Fe7Co (Im-3m, #229) by DFT-r2SCAN -> rms displacement along one axis at 298 K (Fe) 0.066 Å, rms displacement along one axis at 298 K (Co) 0.064 Å
Sr2FeWO6 (Fm-3m, #225), treated as non-magnetic by LDA+U -> energy relative to the ferromagnetic start 667.9 meV per Fe atom
CaRu6P4 (P-6m2) by DFT-r2SCAN -> interband ε2 (3 eV) 17, interband ε2 (5 eV) 9.3
Pm-3n V3Si(111)/P63/mmc InGaO3(0001) by r2SCAN+rVV10 (remark: this method failed a lab check: work of separation) -> work of separation 3.78 J/m²
PdSi (Pm-3m, #221), at p = 3 GPa by HSE12 -> density of states within about 0.2 eV of the Fermi level 0.244 states/eV per atom, mean Fermi velocity 12.04 10⁵ m/s
Ti4WC4N (R-3m), neutral C vacancy (next to 3 Ti and 3 W), 40-atom cell, from the pure elements by DFT-r2SCAN -> defect formation energy 0.10 eV
MgGa9Al2 (P6/mmm, #191) by DFT-r2SCAN -> states at the Fermi level 0.42 per eV per atom
LaInSb2 (P4/mmm, #123), 121Sb Mössbauer spectrum by r2SCAN+rVV10 -> isomer shift against InSb (Sb) -1.58 mm/s, quadrupole coupling (Sb) -13.47 mm/s, field gradient Vzz (Sb) 30.7 ×10²¹ V/m², field gradient's asymmetry (Sb) 0.04
NiC2N2SeS (Cm), spins up-up-down by GW (G₀W₀@r2SCAN) -> computed band gap 2.79 eV
CsYZnSe3 (Cmcm) by r2SCAN+rVV10 -> energy above hull 0.0 meV/atom, cohesive energy 4.15 eV/atom, density 4.90 g/cm³; vs experiment: density = 4.864 g/cm³ (orthorhombic, single crystal, 153 K, X-ray density)
SnVSe2 (P-6m2, #187) by DFT-r2SCAN -> interband ε2 (3 eV) 13, interband ε2 (5 eV) 8.0
Ti2FeIn (P4/mmm) by DFT-PBEsol (remark: without LO-TO splitting) -> top optical phonon 295 cm-1